DFT results

CsIn2NpBr6 (space group R3) was studied in r²SCAN+U, where its n(Np 5f) per atom summed over filled states equals 4.2, its neptunium 5f band centre (filled states only, valence band top at zero) equals -0.47 eV, its n(Br 4p) per atom summed over filled states equals 5.4 and its bromine 4p band centre (filled states only, valence band top at zero) equals -2.52 eV. An O self-interstitial in Sc11Nb3O24 (space group P1, No. 1) was studied in HSE, where its (+/0) level relative to the valence band maximum equals 0.94 eV, its (+/0) level's depth below the conduction band minimum equals 3.86 eV, its (0/2-) level relative to the valence band maximum equals 1.90 eV and its (0/2-) level's depth below the conduction band minimum equals 2.90 eV. SrSnGeO5 (space group C2/c, No. 15) was studied in r²SCAN, where its mean vibrational wavenumber of the Sr sublattice equals 137 1/cm, its mean vibrational wavenumber of the Sn sublattice equals 212 1/cm, its mean vibrational wavenumber of the Ge sublattice equals 301 1/cm and its mean vibrational wavenumber of the O sublattice equals 451 1/cm. A substitutional Sb impurity at the Ge site in GeSi3 (space group P-4m2, No. 115) was studied in HSE (remark: further charges may be stable), where its (+/0) level relative to the valence band maximum equals 0.90 eV and its (+/0) level's depth below the conduction band minimum equals 0.03 eV. Interstitial H in Rb2S2 (space group P-62m) was studied in r²SCAN+rVV10 with HSE06 band edges, where its emission bandwidth at room temperature for electron capture by a center of charge 0 equals 0.50 eV. Within PBEsol+DMFT at 600 K with a fixed double counting, paramagnetic, LuMnSi (space group Pnma, No. 62) is found to have a PM-state E_gap (DMFT) of 0.0 eV, a largest equal-time local moment along one axis in DMFT of 3.26 Bohr magnetons and a largest PM-state long-lived site magnetic moment along one axis calculated with DMFT of 2.96 Bohr magnetons. LiTl (space group Pm-3m) was studied in GGA-PBEsol (remark: without LO-TO splitting), where its highest optical phonon frequency at Γ equals 260 1/cm. Within HSE06+D3(BJ), Ca2TeSeS2 (space group Pm, No. 6) (fixed Ba2TeSeS2 cell) is found to have a calculated band gap of 1.86 eV.